DFT-r2SCAN predicts that triclinic Ca₂La₂MgTi₃O₁₂ [P1] has a dominant Raman mode frequency of 74 1/cm, an area percentage of the strongest Raman peak of 19, a Raman scattering efficiency S of the strongest mode of 550 ×10⁻⁹ per cm per sr, a combined scattering efficiency of all Raman-active modes of 2900 ×10⁻⁹ per cm per sr and an average electronic contribution to the dielectric constant of 5.08.

DFT-r2SCAN predicts that tetragonal La₂AuGa₄Al₃ [P-4m2] has a C_abs/V of a small sphere in water (400–700 nm) of 12 μm²/μm³ and a C_abs/V of a small sphere in water (700–1350 nm) of 3.9 μm²/μm³.